According to r2SCAN+rVV10 with HSE06 band edges, a lead dopant on an indium site (Pb$_\text{In}$) in InAs (optimal growth conditions for forming the defect) has a defect formation energy at the valence band maximum (q = +1) of 0.09 eV and a defect formation energy at the valence band maximum (q = 0) of 0.52 eV.
According to r2SCAN with HSE06 band edges, a sulfur dopant on a carbon site (S$_\text{C}$) in 3C-SiC (F$\bar{4}$3m, No. 216) (optimal growth conditions for forming the defect) (remark: further charges may be stable) has a defect formation energy at the valence band maximum (q = +2) of -0.79 eV and a defect formation energy at the valence band maximum (q = +1) of 1.22 eV.
According to r2SCAN+rVV10 with HSE06 band edges, an oxygen dopant on a nitrogen site (O$_\text{N}$) in PtN$_{2}$S$_{2}$ (C2/m, No. 12) (in equilibrium with the host's decomposition products) has a defect formation energy at the valence band maximum (q = 0) of 2.34 eV.
According to r2SCAN+rVV10 with HSE06 band edges, interstitial Te in GeSb2Te4 (R3m) (in the growth that favours it most) (remark: further charges may be stable) has a defect formation energy at the valence band maximum (q = +2) of 1.79 eV, a defect formation energy at the valence band maximum (q = +1) of 1.70 eV, a defect formation energy at the valence band maximum (q = 0) of 1.61 eV and a defect formation energy at the valence band maximum (q = -2) of 1.68 eV.
According to r2SCAN+rVV10 with HSE06 band edges, a lattice vacancy (V$_\text{P}$) in black P (optimal growth conditions for forming the defect) has a defect formation energy at the valence band maximum (q = 0) of 1.75 eV, a defect formation energy at the valence band maximum (q = -1) of 1.77 eV and a defect formation energy at the valence band maximum (q = -2) of 2.99 eV.
At the r2SCAN+rVV10 with HSE06 band edges level, a lanthanum dopant on a strontium site (La$_\text{Sr}$) in Sr$_{4}$SbAsO (I4mm, No. 107) (Wyckoff site 4b, x = 0, y = 0.5, z = 0.16, growth conditions minimizing the defect formation energy) shows a defect formation energy at the valence band maximum (q = +1) of -1.24 eV and a defect formation energy at the valence band maximum (q = 0) of 0.49 eV.
At the r2SCAN with HSE06 band edges level, interstitial O in hexagonal La2O3 (P-3m1) (in the growth that favours it most) shows a defect formation energy at the valence band maximum (q = 0) of 1.53 eV, a defect formation energy at the valence band maximum (q = -1) of 4.05 eV and a defect formation energy at the valence band maximum (q = -2) of 5.72 eV.
At the r2SCAN with HSE06 band edges level, interstitial Ti in normal spinel Mg2TiO4 (Fd-3m) (in the growth that favours it most) shows a defect formation energy at the valence band maximum (q = +4) of -11.43 eV, a defect formation energy at the valence band maximum (q = +3) of -8.68 eV, a defect formation energy at the valence band maximum (q = +2) of -5.62 eV and a defect formation energy at the valence band maximum (q = -1) of 9.09 eV.
At the r2SCAN with HSE06 band edges level, a barium dopant on a cesium site (Ba$_\text{Cs}$) in CsOH (Pnma, No. 62) (optimal growth conditions for forming the defect) shows a defect formation energy at the valence band maximum (q = +1) of -2.82 eV.
According to r2SCAN with HSE06 band edges, a platinum vacancy (V$_\text{Pt}$) in pyrite PtN$_{2}$ (in equilibrium with the host's decomposition products) (remark: further charges may be stable) has a defect formation energy at the valence band maximum (q = -4) of 10.34 eV.
According to r2SCAN with HSE06 band edges, an antimony dopant on a tellurium site (Sb$_\text{Te}$) in TeO$_{2}$ (Fdd2, No. 43) (optimal growth conditions for forming the defect) has a defect formation energy at the valence band maximum (q = +1) of 0.41 eV, a defect formation energy at the valence band maximum (q = 0) of 1.31 eV and a defect formation energy at the valence band maximum (q = -1) of 2.77 eV.
At the r2SCAN with HSE06 band edges level, a silver substitutional on cadmium in CdSO4·H2O (P21/c) (in the growth that favours it most) shows a defect formation energy at the valence band maximum (q = 0) of 0.68 eV and a defect formation energy at the valence band maximum (q = -1) of 3.03 eV.
According to r2SCAN with HSE06 band edges, an aluminum vacancy (V$_\text{Al}$) in calcium ferrite-type Al$_{2}$MgO$_{4}$ (Pnma, No. 62) (Wyckoff position 4c at (0.06, 0.25, 0.38), growth conditions giving the defect its lowest formation energy) (remark: further charges may be stable) has a defect formation energy at the valence band maximum (q = +1) of 3.99 eV, a defect formation energy at the valence band maximum (q = 0) of 5.25 eV, a defect formation energy at the valence band maximum (q = -1) of 6.69 eV, a defect formation energy at the valence band maximum (q = -2) of 7.19 eV and a defect formation energy at the valence band maximum (q = -3) of 10.14 eV.
According to r2SCAN with HSE06 band edges, interstitial lithium (Li$_\text{i}$) in Y$_{2}$C$_{3}$N$_{6}$ (C2/m, No. 12) (in equilibrium with the host's decomposition products) has a defect formation energy at the valence band maximum (q = +1) of -1.78 eV and a defect formation energy at the valence band maximum (q = 0) of 1.57 eV.
At the r2SCAN+rVV10 with HSE06 band edges level, an arsenic dopant on a tellurium site (As$_\text{Te}$) in Ba$_{2}$Ge$_{2}$Te$_{5}$ (Pna2$_{1}$, No. 33) (Wyckoff 4a (0.06, 0.68, 0.95), at the chemical potential limit that most favors the defect) shows a defect formation energy at the valence band maximum (q = +1) of 1.20 eV, a defect formation energy at the valence band maximum (q = 0) of 0.85 eV and a defect formation energy at the valence band maximum (q = -1) of 1.26 eV.
According to r2SCAN with HSE06 band edges, a silver vacancy (V$_\text{Ag}$) in AgIrS$_{2}$O$_{8}$ (C2/m, No. 12) (optimal growth conditions for forming the defect) (remark: further charges may be stable) has a defect formation energy at the valence band maximum (q = 0) of 0.19 eV and a defect formation energy at the valence band maximum (q = -1) of 1.09 eV.
At the r2SCAN with HSE06 band edges level, an aluminum dopant on a zinc site (Al$_\text{Zn}$) in spinel In$_{2}$ZnO$_{4}$ (Fd$\bar{3}$m, No. 227) (optimal growth conditions for forming the defect) (remark: further charges may be stable) shows a defect formation energy at the valence band maximum (q = +1) of -2.36 eV.
According to r2SCAN with HSE06 band edges, an arsenic vacancy (V$_\text{As}$) in ordered In$_{0.25}$Al$_{0.75}$As (P$\bar{4}$3m, No. 215) (optimal growth conditions for forming the defect) has a defect formation energy at the valence band maximum (q = -3) of 8.12 eV.
According to r2SCAN with HSE06 band edges, La on Ca's site in CaB4S7 (Pmn21) (in the growth that favours it most) (remark: further charges may be stable) has a defect formation energy at the valence band maximum (q = +1) of -1.53 eV and a defect formation energy at the valence band maximum (q = -1) of 3.96 eV.
At the r2SCAN with HSE06 band edges level, a selenium vacancy (V$_\text{Se}$) in HgCu$_{2}$SiSe$_{2}$S$_{2}$ (Fmm2, No. 42) (optimal growth conditions for forming the defect) shows a defect formation energy at the valence band maximum (q = +2) of 1.00 eV, a defect formation energy at the valence band maximum (q = +1) of 2.01 eV, a defect formation energy at the valence band maximum (q = 0) of 1.12 eV, a defect formation energy at the valence band maximum (q = -1) of 2.47 eV and a defect formation energy at the valence band maximum (q = -2) of 4.25 eV.
According to r2SCAN+rVV10 with HSE06 band edges, the tellurium self-interstitial (Te$_\text{i}$) in Y$_{2}$TeSe$_{2}$ (Immm, No. 71) (optimal growth conditions for forming the defect) (remark: further charges may be stable) has a defect formation energy at the valence band maximum (q = +4) of -0.18 eV, a defect formation energy at the valence band maximum (q = +3) of -0.03 eV, a defect formation energy at the valence band maximum (q = +2) of 0.20 eV, a defect formation energy at the valence band maximum (q = +1) of 0.10 eV, a defect formation energy at the valence band maximum (q = 0) of 0.20 eV and a defect formation energy at the valence band maximum (q = -1) of 2.04 eV.
According to r2SCAN with HSE06 band edges, a nitrogen dopant on a sulfur site (N$_\text{S}$) in SnRhS (P2$_{1}$/c, No. 14) (optimal growth conditions for forming the defect) has a defect formation energy at the valence band maximum (q = +1) of 3.56 eV, a defect formation energy at the valence band maximum (q = 0) of 3.57 eV and a defect formation energy at the valence band maximum (q = -1) of 3.71 eV.
According to r2SCAN with HSE06 band edges, N on O's site in brownmillerite Sr2In2O5 (Ima2) (site 4b at 0.25 0.62 0.39, in the growth that favours it most) has a defect formation energy at the valence band maximum (q = +2) of 3.46 eV, a defect formation energy at the valence band maximum (q = 0) of 2.68 eV and a defect formation energy at the valence band maximum (q = -1) of 3.59 eV.
According to r2SCAN+rVV10 with HSE06 band edges, a tellurium dopant on an antimony site (Te$_\text{Sb}$) in AuNa$_{2}$Sb (Cmcm, No. 63) (optimal growth conditions for forming the defect) (remark: further charges may be stable) has a defect formation energy at the valence band maximum (q = +1) of 0.13 eV and a defect formation energy at the valence band maximum (q = 0) of 0.79 eV.